First-principles data

At the r²SCAN level, InAg₈Mg₂ (Imm2) shows a field gradient Vzz (Mg) of 1.19 ×10²¹ V/m², a field gradient's asymmetry (Mg) of 0.60, a quadrupole coupling size (Mg) of 5.71 MHz, a highest NQR line (Mg) of 1.61 MHz, a field gradient Vzz (In) of 5.40 ×10²¹ V/m² and a field gradient's asymmetry (In) of 0.99. At the r2SCAN+rVV10 level, a (100) slab of pyrite-type MnTe₂ (terminated by a half layer of Mn over Te) shows a work function of 4.98 eV. According to r2SCAN with HSE06 band edges, a Sb dopant on a Ge site in ordered MgGe₀.₅Si₀.₅N₂ (Pmn2₁) (in the growth that favours it most) has a formation energy with Fermi level at valence band top (charge +1) of 0.14 eV, a formation energy with Fermi level at valence band top (charge 0) of 3.03 eV and a formation energy with Fermi level at valence band top (charge -1) of 6.27 eV. According to r²SCAN, Sn₂CaO₅ (Cmcm) has a mean electron mass of 0.31 m_e. At the r²SCAN level, La2Co2SnC (Immm) shows an electrons per atom (filled shells, Sn 5s) of 1.3, a band centre from the Fermi level (filled shells, Sn 5s) of -8.07 eV, an electrons per atom (filled shells, Sn 5p) of 3.1, a band centre from the Fermi level (filled shells, Sn 5p) of -2.69 eV, an electrons per atom (filled shells, C 2p) of 3.2 and a band centre from the Fermi level (filled shells, C 2p) of -3.77 eV. According to r²SCAN, VNb₂Ba₃O₉ (P-3m1) has a density of 6.47 g/cm³, an energy above competing phases of -25 meV/atom and a cohesive energy of 6.44 eV/atom. According to r2SCAN+rVV10, VN3S2Cl2 (P-1) has an energy above hull of 322 meV/atom, a cohesive energy of 3.91 eV/atom and a density of 2.61 g/cm³. According to r2SCAN with HSE06 band edges, a Hf-site vacancy in Hf₃N₄ (C2/m) (site 2a at 0 0 0, in the growth that favours it most) has a formation energy with Fermi level at valence band top (charge +2) of 6.22 eV, a formation energy with Fermi level at valence band top (charge +1) of 6.39 eV and a formation energy with Fermi level at valence band top (charge -4) of 11.18 eV.